formula; space group; case; method; result
MnSnGeO6; P42nm; T = 600 K; r2SCAN+U; "frequency below which heat is carried in 100 nm grains (50%) 120 cm-1; frequency below which heat is carried in 100 nm grains (90%) 277 cm-1"
Sr2CoN2; I4/mmm; T = 300 K; DFT (r2SCAN); "frequency below which heat is carried in 100 nm grains (50%) 97 cm-1; frequency below which heat is carried in 100 nm grains (90%) 176 cm-1"
Ca2MnTaO6; P21/m; T = 300 K; r2SCAN+U; "frequency below which heat is carried in 100 nm grains (50%) 87 cm-1; frequency below which heat is carried in 100 nm grains (90%) 339 cm-1"
AuF; Pnma; T = 300 K; r2SCAN+rVV10; "frequency below which heat is carried in 100 nm grains (50%) 67 cm-1; frequency below which heat is carried in 100 nm grains (90%) 181 cm-1"
GeO2; I-4m2; T = 600 K; DFT (r2SCAN); "frequency below which heat is carried in 100 nm grains (50%) 70 cm-1; frequency below which heat is carried in 100 nm grains (90%) 187 cm-1"
BaZr3O4F6; Fm-3m; T = 300 K; DFT (r2SCAN); "frequency below which heat is carried in 100 nm grains (50%) 69 cm-1; frequency below which heat is carried in 100 nm grains (90%) 242 cm-1"
CuPt2S4; P2/m; at 300 K; DFT (r2SCAN); "frequency below which heat is carried in 100 nm grains (50%) 60 cm-1; frequency below which heat is carried in 100 nm grains (90%) 125 cm-1"
KCrSnS4; Pm; at 600 K; DFT (r2SCAN); "frequency below which heat is carried in 100 nm grains (50%) 65 cm-1; frequency below which heat is carried in 100 nm grains (90%) 202 cm-1"
Co2(AsO4)Cl; P21/m; T = 600 K; r2SCAN+U; "frequency below which heat is carried in 100 nm grains (50%) 61 cm-1; frequency below which heat is carried in 100 nm grains (90%) 188 cm-1"
arsenopyrite-type RuAsS; -; T = 300 K; DFT (r2SCAN); "frequency below which heat is carried in 100 nm grains (50%) 122 cm-1; frequency below which heat is carried in 100 nm grains (90%) 201 cm-1"
MgBe2Se3; Cc; T = 600 K; DFT (r2SCAN); "frequency below which heat is carried in 100 nm grains (50%) 75 cm-1; frequency below which heat is carried in 100 nm grains (90%) 157 cm-1"
Li2MgGeO4; Pmn21; at 300 K; DFT (r2SCAN); "frequency below which heat is carried in 100 nm grains (50%) 116 cm-1; frequency below which heat is carried in 100 nm grains (90%) 311 cm-1"
Sr2Pt3O8; R-3m; T = 300 K; DFT (r2SCAN); "frequency below which heat is carried in 100 nm grains (50%) 83 cm-1; frequency below which heat is carried in 100 nm grains (90%) 222 cm-1"
NiSnO3; R-3; T = 300 K; r2SCAN+U; "frequency below which heat is carried in 100 nm grains (50%) 94 cm-1; frequency below which heat is carried in 100 nm grains (90%) 229 cm-1"
MgZnMnO4; Imma; at 600 K; r2SCAN+U; "frequency below which heat is carried in 100 nm grains (50%) 102 cm-1; frequency below which heat is carried in 100 nm grains (90%) 359 cm-1"
HgCd3Se4; P-43m; at 300 K; r2SCAN+rVV10; "frequency below which heat is carried in 100 nm grains (50%) 44 cm-1; frequency below which heat is carried in 100 nm grains (90%) 103 cm-1"
MgInCr4Se8; F-43m; T = 600 K; DFT (r2SCAN); "frequency below which heat is carried in 100 nm grains (50%) 49 cm-1; frequency below which heat is carried in 100 nm grains (90%) 110 cm-1"
tavorite-type Fe(SO4)F; C2/c; T = 300 K; r2SCAN+U; frequency below which heat is carried in 100 nm grains (50%) 81 cm-1
Sr5V3O12(O2); P63/m; T = 300 K; DFT (r2SCAN); "frequency below which heat is carried in 100 nm grains (50%) 56 cm-1; frequency below which heat is carried in 100 nm grains (90%) 249 cm-1"
rock salt MnO; Fm-3m; T = 300 K; r2SCAN+U; "frequency below which heat is carried in 100 nm grains (50%) 137 cm-1; frequency below which heat is carried in 100 nm grains (90%) 273 cm-1"
SrBi2Te4; R-3m; T = 300 K; r2SCAN+rVV10; "frequency below which heat is carried in 100 nm grains (50%) 36 cm-1; frequency below which heat is carried in 100 nm grains (90%) 88 cm-1"
LiZnPSe4; I-4; T = 300 K; r2SCAN+rVV10; "frequency below which heat is carried in 100 nm grains (50%) 39 cm-1; frequency below which heat is carried in 100 nm grains (90%) 90 cm-1"
KCrV2O7; P2/c; at 300 K; r2SCAN+U; "frequency below which heat is carried in 100 nm grains (50%) 77 cm-1; frequency below which heat is carried in 100 nm grains (90%) 337 cm-1"
ordered spinel LiFe5O8; -; T = 300 K; r2SCAN+U; "frequency below which heat is carried in 100 nm grains (50%) 77 cm-1; frequency below which heat is carried in 100 nm grains (90%) 155 cm-1"
KScS2; R-3m; T = 300 K; DFT (r2SCAN); "frequency below which heat is carried in 100 nm grains (50%) 111 cm-1; frequency below which heat is carried in 100 nm grains (90%) 245 cm-1"
FeRuO4; I41md; T = 600 K; r2SCAN+U; "frequency below which heat is carried in 100 nm grains (50%) 104 cm-1; frequency below which heat is carried in 100 nm grains (90%) 231 cm-1"
α-Zn2SiO4; -; T = 600 K; DFT (r2SCAN); "frequency below which heat is carried in 100 nm grains (50%) 57 cm-1; frequency below which heat is carried in 100 nm grains (90%) 136 cm-1"
ZnAlCrS4; Imma; at 600 K; DFT (r2SCAN); "frequency below which heat is carried in 100 nm grains (50%) 79 cm-1; frequency below which heat is carried in 100 nm grains (90%) 193 cm-1"
TaVO5; P4/n; T = 600 K; DFT (r2SCAN); "frequency below which heat is carried in 100 nm grains (50%) 81 cm-1; frequency below which heat is carried in 100 nm grains (90%) 377 cm-1"
MgZn2TeO6; C2/c; T = 600 K; DFT (r2SCAN); "frequency below which heat is carried in 100 nm grains (50%) 60 cm-1; frequency below which heat is carried in 100 nm grains (90%) 237 cm-1"
langasite-type Ba3Fe3TaSi2O14; -; T = 600 K; r2SCAN+U; "frequency below which heat is carried in 100 nm grains (50%) 48 cm-1; frequency below which heat is carried in 100 nm grains (90%) 310 cm-1"
Zn2InPN4; Pmn21; T = 600 K; DFT (r2SCAN); "frequency below which heat is carried in 100 nm grains (50%) 79 cm-1; frequency below which heat is carried in 100 nm grains (90%) 153 cm-1"